Simulation summary

At the r²SCAN+rVV10 level, Ag$_{4}$BeCl$_{6}$ (space group No. 9) shows a volume of the conventional unit cell of 953.0 Å³ and a number of formula units Z of 4.

At the PBE+D3(BJ) level, Sb$_{4}$Se$_{3}$Te$_{3}$ (space group No. 6) shows a volume of the unit cell of 583.6 Å³, a number of formula units Z of 2 and a volume per atom of 29.18 Å³.

According to r2SCAN, ReRuP (space group Pnma) has a conventional cell volume of 158.6 Å³, a number of atoms in the cell of 12 and a volume per atom of 13.22 Å³.

According to PBE+D3(BJ), KInSn$_{2}$O$_{6}$ (space group No. 123) has a volume of the unit cell of 134.9 Å³ and a number of atoms in the cell of 10.

At the SG4 level, NdRh6Ge4 (space group P-6m2) shows a unit cell volume (11 atoms) of 168.6 Å³ and a volume per atom of 15.33 Å³.

At the HSE06 level, KAlTe$_{2}$ (space group No. 140) shows a unit cell volume of 525.8 Å³ and a number of formula units Z of 4.

According to r2SCAN, K$_{2}$TaBr$_{6}$ (space group No. 225) has a unit cell volume of 1151 Å³, a number of atoms in the cell of 36 and a volume per atom of 31.98 Å³.

At the MACE-MPA-0 (machine-learned potential) level, Mg$_{2}$Ta$_{2}$O$_{7}$ (space group No. 12) shows a cell volume V of 309.3 Å³, a number of atoms in the cell of 22 and a volume per atom of 14.06 Å³.

According to r²SCAN+rVV10, TiNb$_{2}$Ni$_{3}$ (space group No. 123) has a unit cell volume of 81.67 Å³, a number of formula units Z of 1 and a volume per atom of 13.61 Å³.

According to PBEsol, Nd$_{6}$IrO$_{12}$ (space group No. 148) (remark: doubtful) has a volume of the conventional unit cell (hexagonal axes) of 795.4 Å³ and a number of atoms in the cell of 57.

At the r²SCAN+U level, MnV$_{4}$O$_{5}$ (space group No. 63) shows a volume of the conventional unit cell (Z = 4) of 409.6 Å³.

According to PBE+D3(BJ), Ga$_{4}$Se$_{3}$S (space group No. 160) has a volume of the conventional unit cell (hexagonal axes, 24 atoms) of 567.9 Å³.

At the PBE level, Dy$_{3}$Cr$_{2}$Si$_{2}$As (space group No. 63) shows a volume of the conventional unit cell (32 atoms) of 622.1 Å³.

At the PET-OMat-S (machine-learned potential) level, Ca$_{2}$FeRu$_{3}$Si$_{2}$P$_{2}$ (space group No. 46) shows a unit-cell volume (Z = 4) of 645.9 Å³.

According to PBEsol, Ba$_{2}$MgBi$_{2}$ (space group No. 72) has a cell volume V (Z = 4) of 766.3 Å³ and a volume per atom of 38.32 Å³.

According to r²SCAN+U, Co(OH)2 (space group C2/m) has a volume of the conventional unit cell of 80.90 Å³ and a number of formula units Z of 2.